Calculated properties

According to PET-OMat-S (machine-learned potential), hexagonal Ni<sub>3</sub>Pd (space group P-6m2, hexagonal) has a volume of the conventional unit cell (Z = 1) of 48.52 Å³ and a volume per atom of 12.13 Å³.